formula	symmetry	functional	remark	total magnetic moment [μB/formula unit]
AlBi2FeO6	R3, rhombohedral	rSCAN	other calculations of this phase find no net moment	5.0
Fe4P2O11	P-1	HSE06	not the ground state	20.00
In3GaSb4	P-43m	r2SCAN+rVV10	-	0.00
WCu63	Fm-3m, cubic	r2SCAN	-	1.45
Fe2CoPd	P4mm, tetragonal	RPBE	another spin order may be lower	7.64
Lu2O2S	P-3m1	r2SCAN+rVV10	-	0.00
VFeIrNi	Pmmm, orthorhombic	optB86b-vdW	doubtful	1.54
Ca3La2Ag3IrF18	Pm, monoclinic	PBE0	-	0.00
Na4B2O5	C2/c, monoclinic	r2SCAN	-	0.00
LiNbO3-type LiUO3	-	r2SCAN+U	-	0.00
AuAsTe	P213, cubic	r2SCAN+rVV10	-	0.00
SnReSe4	C2/m, monoclinic	LDA	another spin order may be lower	0.69
Sc2SiAs	Cmcm	r2SCAN+rVV10	-	0.00
Fe7V3O16	P1, triclinic	r2SCAN+U	the magnetic order is undecided	7.00
Y3HfN4	Cmmm, orthorhombic	r2SCAN	-	0.00
full-Heusler Fe2NbAl	-	PBE	-	0.00
Cs2SnSiTe4	I-42m, tetragonal	r2SCAN+rVV10	-	0.00
Ag5Ga6O12	P21/m, monoclinic	r2SCAN	-	0.00
GaO(OH)	P21/m, monoclinic	r2SCAN+rVV10	-	0.00
ThFe4P12	Im-3, cubic	r2SCAN	-	0.00
antiperovskite Co3InN	-	rSCAN	-	3.27
NiPdO3	Imm2, orthorhombic	r2SCAN+U	-	0.00
TiCu2	Fd-3m, cubic	HSEsol	another spin order may be lower	2.38
Co3Pt2Al	P4/mmm, tetragonal	PBEsol	another spin order may be lower	4.11